compound  space group  theory  mean distance from Si to its 4 nearest neighbours [Å]
titanite-type CaSi2O5  C2/c  DFT (r2SCAN)  1.700